TiMoS4 (titanium molybdenum sulfide) (P-3m1, trigonal) by rev-vdW-DF2 -> unit cell volume (Z = 2) 217.4 Å³
CoNiAgAl3 (I4/mmm) by HSE06 -> conventional cell volume 314.9 Å³, number of formula units Z 4, volume per atom 13.12 Å³
L12 AuCu3 (Pm-3m) by MACE-MPA-0 (machine-learned potential) -> unit cell volume 54.39 Å³, number of atoms in the cell 4
AsPH4Cl2 (Cm, monoclinic) by r2SCAN+D4 -> cell volume 291.7 Å³, number of formula units Z 2
CuAu4Sn (R3) by r2SCAN -> volume of the conventional unit cell (hexagonal axes) 313.9 Å³, number of formula units Z 3
Au2GaAsSe4 (I-4, tetragonal) by PBEsol -> unit cell volume 411.0 Å³, number of formula units Z 2
B2PSb (R3m, rhombohedral) by PET-OMat-S (machine-learned potential) -> cell volume (hexagonal axes, Z = 3) 179.8 Å³
K14Mg13ZnH16F26 (P-42m, tetragonal) by r2SCAN -> unit cell volume 881.3 Å³, number of atoms in the cell 70
RhCoNi2Pt2 intermetallic (Cm, monoclinic) by r2SCAN -> unit-cell volume (12 atoms) 155.9 Å³
B2 YRh by PBEsol -> unit cell volume (2 atoms) 38.67 Å³, volume per atom 19.33 Å³
Ti2W10Al3Cu intermetallic (Fmm2, orthorhombic) by PBEsol -> volume of the unit cell (Z = 4) 965.3 Å³, volume per atom 15.08 Å³
AgGa2AsTe2 (I-4m2, tetragonal) by r2SCAN+rVV10 -> unit cell volume (12 atoms) 329.2 Å³, volume per atom 27.43 Å³
Ti3Ta3Al2C4 (titanium tantalum aluminum carbide) (P-3m1, trigonal) by PBEsol -> cell volume 153.1 Å³, number of formula units Z 1
FeRhGa2 intermetallic (P4/mmm, tetragonal) by r2SCAN -> conventional cell volume 52.84 Å³, number of atoms in the cell 4, volume per atom 13.21 Å³
MoCrC2 (molybdenum chromium carbide) (P-3m1, trigonal) by SevenNet-0 (machine-learned potential) -> unit cell volume 38.74 Å³, number of atoms in the cell 4
MgZnHg4Se6 (magnesium zinc mercury selenide) (Cm, monoclinic) by PET-OMat-S+D3(BJ) (machine-learned potential) -> conventional cell volume (Z = 2) 662.4 Å³
Ac2GaSi (actinium gallium silicide) (P2_1/m, monoclinic) by r2SCAN -> volume of the conventional unit cell 239.6 Å³, number of formula units Z 2
Li4CdN2 (lithium cadmium nitride) (R-3m, rhombohedral) by MS1 -> unit cell volume (hexagonal axes) 226.0 Å³, number of atoms in the cell 21
NaLa4AgO8 (Pmna) by r2SCAN -> cell volume V (Z = 2) 429.0 Å³, volume per atom 15.32 Å³
Li2HfN2 (lithium hafnium nitride) (P4_2/nnm, tetragonal) by r2SCAN -> conventional cell volume (10 atoms) 110.0 Å³
rutile TiO2 (P4_2/mnm, tetragonal) by PBE -> volume of the conventional unit cell (6 atoms) 64.08 Å³
ZnBr2 (I41/acd) by MS2 -> cell volume V (Z = 32) 3092 Å³
Ta5GeB2 (I4/mcm, tetragonal) by r2SCAN -> volume of the conventional unit cell 453.4 Å³, number of atoms in the cell 32
MgCu2In2S5 (magnesium copper indium sulfide) (Cm, monoclinic) by PBEsol -> unit-cell volume 422.3 Å³, number of formula units Z 2